Simulation summary

TaWSe4 (space group P-6m2) by r2SCAN+rVV10 -> free-carrier plasma energy without interband screening 1.73 eV, lowest bare plasma energy over all polarisations 0.64 eV, lowest-energy plasmon 21.44 eV, interband absorption edge 1.08 eV, solar absorptivity of the opaque material 67 %, daylight transmittance of a 10 nm film 51 %
Ac2NHTe (space group I-4m2) by r2SCAN shifted to the HSE06 gap+SOC -> calculated absorption onset relative to the band gap 0.55 eV, direct absorption edge (α = 10 μm⁻¹) 3.28 eV, optical absorption coefficient for vertical transitions at a wavelength of 589 nm 1.3 per μm, theoretical maximum power conversion efficiency of a 0.5 μm thick solar cell from direct absorption 18.5 %
HfTiNb3 (space group Cmcm) by r2SCAN -> N_5d(E_F) of Hf in states/(eV·Hf atom) 1.20, N_3d(E_F) of Ti in states/(eV·Ti atom) 1.37, N_4d(E_F) of Nb in states/(eV·Nb atom) 1.29
SO2 (sulphur dioxide) (space group Ama2) by HSE06 -> calculated minimum direct band gap 6.371 eV
ordered PbS0.4Se0.2Te0.4 (space group I4mm), biaxially strained by +3% in the (110) plane, cell otherwise fixed by r2SCAN -> m_e* 0.72 m_0
Zr4Ni2In5 (space group P2/m) by r2SCAN -> bulk modulus B_0 101 GPa
Y6Si2TeS3 (space group C2/m) by r2SCAN -> volume-normalised absorption cross-section of a small spherical particle in water over 400–700 nm 18 μm²/μm³, volume-normalised absorption cross-section of a small spherical particle in water over 700–1350 nm 11 μm²/μm³
TlPdRhF6 (space group P312) by r2SCAN shifted to the HSE06 gap -> n_⊥c (λ = 589 nm) 1.79, refractive index at 589 nm for light polarized along c 1.73
Ca3MgPa2N6 (space group C2/m) by r2SCAN -> energy separation between the two highest valence bands 0.41 eV
CuMnSnS4 (space group Imma), temp. 300 K by r2SCAN (remark: metallic, and in good metals electrons carry most of the heat; the lattice part leaves out scattering by electrons, so may be too high) -> phonon thermal conductivity along the a axis 4.9 W m⁻¹ K⁻¹, κ_L along b 6.1 W m⁻¹ K⁻¹, lattice part of the thermal conductivity along c 5.0 W m⁻¹ K⁻¹
Rh4Zn2AlSn (space group P4/mmm) by r2SCAN -> G-modulus 95.5 GPa, elastic modulus 247 GPa, transverse contraction ratio 0.29, D_calc 10.2 g/cm^3, hydrostatic bulk modulus 200 GPa, universal elastic anisotropy (A_U) 0.09
Rb2Cr3As3 (space group Amm2) by r2SCAN -> energy width of the spin-wave spectrum 428 meV